DFT (PBEsol) run on cubic CdSe in F-43m finished: unit cell volume (Z = 4) = 225.9 Å³
r2SCAN meta-GGA run on V2C in Fd-3m finished: cell volume (48 atoms) = 524.8 Å³, volume per atom = 10.93 Å³
TM run on TaGeSi in F222 finished: volume of the conventional unit cell = 361.6 Å³, number of formula units Z = 8
HSE06 hybrid DFT run on NiAu2Zn3 in P4/mmm finished: conventional cell volume (6 atoms) = 87.44 Å³
r2SCAN meta-GGA run on Ca2H3Br in P-3m1 finished: volume of the conventional unit cell (Z = 1) = 90.00 Å³
SCAN+rVV10 run on Cd2MgSe3 in Immm finished: cell volume V = 263.5 Å³, number of atoms in the cell = 12
r2SCAN meta-GGA run on Ba2Mg3Pd2 in C2/m finished: unit cell volume (Z = 2) = 383.3 Å³
r2SCAN+D3(BJ) run on HfZrSnS6 in P312 finished: cell volume = 206.6 Å³, number of formula units Z = 1
r2SCAN meta-GGA run on Sc2TiPt3 in P4/mmm finished: unit cell volume = 102.8 Å³, number of formula units Z = 1
SevenNet-0 (machine-learned potential) run on NbCo2Pt in P4/mmm finished: cell volume V = 54.45 Å³, number of formula units Z = 1
WC run on Os2Al3Ga in C2 finished: unit-cell volume = 168.0 Å³, number of formula units Z = 2
DFT (PBE) run on L12 PtNi3 in Pm-3m finished: cell volume = 48.86 Å³, number of formula units Z = 1
DFT-LDA run on TaGe in P63/mmc finished: unit-cell volume = 84.19 Å³, number of atoms in the cell = 4, volume per atom = 21.05 Å³
HSE06 hybrid DFT run on Hf2Si in I4/mcm finished: unit cell volume (12 atoms) = 224.3 Å³
HSE06 hybrid DFT run on BaMnAl6 in P4/mmm (remark: doubtful: it relaxed to a cell whose proportions differ from the given one's by over 8%) finished: conventional cell volume (Z = 1) = 173.8 Å³
r2SCAN+D3(BJ) run on ZnBr2 in P4_2/nmc finished: volume of the conventional unit cell (6 atoms) = 170.0 Å³